{"compound": "MnGa₂TeO₈", "space_group": "Cmmm, no. 65", "system": "at 600 K", "method": "r2SCAN+U", "phononic part of the thermal conductivity for heat flow along the crystallographic a axis [W/(m K)]": 11, "b-axis lattice thermal conductivity [W/(m K)]": 6.0, "κph ∥ c [W/(m K)]": 13}
{"compound": "SrCeZn₄", "space_group": "Imm2, no. 44", "method": "r²SCAN", "magnetic polarization J [T]": 0.11, "degree of spin polarisation at the Fermi energy [%]": 0.0}